Task: estimate the AM05 result for WRuIrCo (Pmmm).
Answer: volume of the conventional unit cell 52.24 Å³, number of atoms in the cell 4 and volume per atom 13.06 Å³

Task: estimate the DFT-r2SCAN result for thallium indium disulfide (P6_3/mmc, hexagonal).
Answer: volume of the conventional unit cell (16 atoms) 387.4 Å³

Task: estimate the DFT-r2SCAN result for SrH2Cl4 (Fdd2, orthorhombic).
Answer: volume of the conventional unit cell (56 atoms) 1448 Å³ and volume per atom 25.85 Å³

Q: What does CHGNet 0.3.0 (machine-learned potential) give for CrGe2 (P6_222, hexagonal)?
A: The volume of the conventional unit cell is 131.2 Å³ and the number of atoms in the cell is 9.

Task: estimate the DFT-r2SCAN result for Cd3SeTe2 (P31m, trigonal).
Answer: volume of the conventional unit cell (Z = 2) 396.9 Å³ and volume per atom 33.08 Å³

Task: estimate the PET-MAD-S 1.6 (machine-learned potential) result for palladium silicide (P-62m, hexagonal).
Answer: volume of the conventional unit cell (Z = 3) 127.2 Å³

Q: What does DFT-HSE06 give for La2TlTe (Cmcm, orthorhombic)?
A: The volume of the conventional unit cell is 536.1 Å³ and the number of atoms in the cell is 16.

Q: What does DFT-r2SCAN give for NaLi2TaO4 (I-42m, tetragonal)?
A: The volume of the conventional unit cell (16 atoms) is 190.1 Å³ and the volume per atom is 11.88 Å³.

Task: estimate the MACE-MPA-0 (machine-learned potential) result for Fe7Pd (Im-3m).
Answer: volume of the conventional unit cell 198.8 Å³ and number of atoms in the cell 16

Task: estimate the r2SCAN+rVV10 result for MgHg2Se3 (Imm2, orthorhombic).
Answer: volume of the conventional unit cell (Z = 2) 335.0 Å³

Task: estimate the GFN1-xTB (tight binding) result for B2NAs (P3m1).
Answer: volume of the conventional unit cell 39.04 Å³ and number of formula units Z 1

Task: estimate the DFT-r2SCAN result for LuAl23B48 (P-62m, hexagonal).
Answer: volume of the conventional unit cell 1853 Å³ and number of atoms in the cell 216

Task: estimate the optB88-vdW result for Ta2W3Nb (Cmm2).
Answer: volume of the conventional unit cell 204.5 Å³, number of atoms in the cell 12 and volume per atom 17.04 Å³

Q: What does MS0 give for HfTaNi4Si4 (Cmmm, orthorhombic)?
A: The volume of the conventional unit cell is 256.6 Å³, the number of atoms in the cell is 20 and the volume per atom is 12.83 Å³.

Q: What does DFT-r2SCAN give for copper dialuminide (I4/mmm, tetragonal)?
A: The volume of the conventional unit cell (6 atoms) is 85.24 Å³.

Task: estimate the HSEsol+SOC result for IrPtCuGa (F-43m).
Answer: volume of the conventional unit cell 212.0 Å³, number of atoms in the cell 16 and volume per atom 13.25 Å³